Calculated properties

S1 Se1 Te1 Zn3 in Imm2, #44 / r²SCAN / softest optical mode frequency at q = 0 (negative if unstable) 59.09 cm⁻¹